Ca$_2$MgIr$_2$ [C2/c] was studied in DFT (r2SCAN), where its states at the Fermi level equals 0.48 per eV per atom.

La6Ag5In [Cmmm] was studied in DFT (r2SCAN), where its states at the Fermi level equals 0.79 per eV per atom.

Ni$_3$Pd$_2$AuSe$_8$ [R3m] was studied in DFT (r2SCAN), where its states at the Fermi level equals 0.43 per eV per atom.

HfPd$_7$Au$_4$ [P$\bar{1}$] was studied in DFT (r2SCAN), where its states at the Fermi level equals 0.35 per eV per atom.

Within DFT (r2SCAN), La$_2$MgZn$_2$ [P4/mbm] is found to have a states at the Fermi level of 0.88 per eV per atom.

SrLa$_3$Sb$_3$ [P2$_1$3] was studied in r²SCAN+rVV10, where its states at the Fermi level equals 0.65 per eV per atom.

Within DFT (r2SCAN), CaPd$_2$Bi [Fm$\bar{3}$m] is found to have a states at the Fermi level of 0.42 per eV per atom.

Within DFT (r2SCAN), SrAu$_2$Al$_5$ [Immm] is found to have a states at the Fermi level of 0.26 per eV per atom.

Ni6GaSe2 [I4mm] was studied in DFT (r2SCAN), where its states at the Fermi level equals 0.53 per eV per atom.

HfNiCuAl [P$\bar{3}$m1] was studied in DFT (r2SCAN), where its states at the Fermi level equals 0.44 per eV per atom.

ZrMo$_3$Fe$_8$ [P3m1] was studied in DFT (r2SCAN), where its states at the Fermi level equals 0.63 per eV per atom.

La$_2$Ag$_3$Sn$_2$ [C2/m] was studied in DFT (r2SCAN), where its states at the Fermi level equals 0.55 per eV per atom.

Within DFT (r2SCAN), MgSn [Amm2] is found to have a states at the Fermi level of 0.42 per eV per atom.

Within DFT (r2SCAN), ScAgZnGa [F$\bar{4}$3m] is found to have a states at the Fermi level of 0.37 per eV per atom.

TiNbSn$_4$ [I4/mcm] was studied in DFT (r2SCAN), where its states at the Fermi level equals 0.65 per eV per atom.

Within DFT (r2SCAN), Sr2ScPt4Ge3 [P-4m2] is found to have a states at the Fermi level of 0.43 per eV per atom.